- A15 V3Au, uniaxial strain ε = +1% along [110]: BLYP D(E) averaged from about 0.2 eV below to about 0.2 eV above E_F 1.784 states/eV per atom
- 1T-Nb2CS2 (P-3m1), pressure: 0.5 GPa: r²SCAN+D3(BJ) D(E) averaged from about 0.2 eV below to about 0.2 eV above E_F 0.285 states/eV per atom
- BaCaMg (I4mm), +2% (110) biaxial strain: PBEsol D(E) averaged from about 0.2 eV below to about 0.2 eV above E_F 1.086 states/eV per atom, average band velocity magnitude at E_F 3.189 10⁵ m/s, E(ε) − E(0) 4.023 meV atom⁻¹, average in-plane normal stress (+ tensile, − compressive) 0.744 GPa
- AuCuZn2 (Pmmn): PBEsol D(E) averaged from about 0.2 eV below to about 0.2 eV above E_F 0.280 states/eV per atom
- Ti4SnSiC2 (P-6m2), uniaxial strain ε = -0.5% along [11-20]: r²SCAN+D3(BJ)-ATM D(E) averaged from about 0.2 eV below to about 0.2 eV above E_F 0.390 states/eV per atom, E(ε) − E(0) 0.294 meV atom⁻¹, σ (uniaxial, tension positive) -1.324 GPa
- TiMo2Ru (F-43m), pressure: 9 GPa: GW (G₀W₀@PBEsol) (remark: doubtful) D(E) averaged from about 0.2 eV below to about 0.2 eV above E_F 0.335 states/eV per atom
- CrFeH (Pmma), (100) plane strained biaxially by +1.5%, remaining dimensions unchanged: rVV10 D(E) averaged from about 0.2 eV below to about 0.2 eV above E_F 0.810 states/eV per atom
- Sr3ZnMg3Si2 (P-62m), lattice parameters set to Sr3ZnAl3Si2 values: HISS D(E) averaged from about 0.2 eV below to about 0.2 eV above E_F 0.520 states/eV per atom
- hexagonal magnesium diboride, uniaxial strain ε = -1.5% along [11-20]: PBEsol D(E) averaged from about 0.2 eV below to about 0.2 eV above E_F 0.230 states/eV per atom, average band velocity magnitude at E_F 8.486 10⁵ m/s, E(ε) − E(0) 2.630 meV atom⁻¹, σ (uniaxial, tension positive) -6.194 GPa
- In4NSb3 (P3m1): LDA D(E) averaged from about 0.2 eV below to about 0.2 eV above E_F 0.217 states/eV per atom
- Hf2Pt2ZnHg (C2/m): r²SCAN+SOC D(E) averaged from about 0.2 eV below to about 0.2 eV above E_F 0.326 states/eV per atom
- Li4NiN2 (Immm): optB86b-vdW (remark: not the ground state) D(E) averaged from about 0.2 eV below to about 0.2 eV above E_F 0.189 states/eV per atom, spin polarization around the Fermi energy 2.13 %, maximum local spin moment 0.991 μB